Simulation summary

Task: estimate the r²SCAN result for GdNiH3 (space group Cmcm).
Answer: unit-cell volume 191.8 Å³ and number of formula units Z 4

Task: estimate the r²SCAN result for rhombohedral CaZrAs2 (space group No. 166).
Answer: unit-cell volume (hexagonal axes) 277.1 Å³, number of formula units Z 3 and volume per atom 23.09 Å³

Task: estimate the GFN1-xTB (tight binding) result for monoclinic Ge3C2 (space group No. 8) (remark: doubtful: it relaxed to a cell whose proportions differ from the given one's by over 8%).
Answer: unit-cell volume (20 atoms) 292.4 Å³

Task: estimate the r²SCAN result for MgPd7Au4 (space group P-1).
Answer: unit-cell volume (12 atoms) 190.2 Å³

Q: What does r2SCAN+rVV10 give for double perovskite Ca2AlNbO6?
A: The unit-cell volume (20 atoms) is 219.6 Å³.

Task: estimate the r2SCAN+rVV10 result for monoclinic K3Tl2NpS6 (space group No. 12).
Answer: unit-cell volume 625.2 Å³ and number of formula units Z 2

Q: What does HSE give for cubic V2MoFe (space group No. 225)?
A: The unit-cell volume is 203.4 Å³, the number of formula units Z is 4 and the volume per atom is 12.71 Å³.

Q: What does r²SCAN give for orthorhombic LiNiB (space group No. 63)?
A: The unit-cell volume (Z = 4) is 134.0 Å³.

Q: What does GGA-PBEsol give for monoclinic Cu2ZnIn2Se4S (space group No. 8)?
A: The unit-cell volume is 460.2 Å³, the number of formula units Z is 2 and the volume per atom is 23.01 Å³.

Task: estimate the HSE result for rhombohedral CdHg3STe3 (space group No. 160).
Answer: unit-cell volume (hexagonal axes) 785.5 Å³ and number of atoms in the cell 24

Task: estimate the HSE result for monoclinic Ba2Cu2Cd2S5 (space group No. 12).
Answer: unit-cell volume 514.6 Å³, number of formula units Z 2 and volume per atom 23.39 Å³

Task: estimate the GGA-PBE result for Pb2STe (space group C2/m).
Answer: unit-cell volume 602.3 Å³ and number of formula units Z 4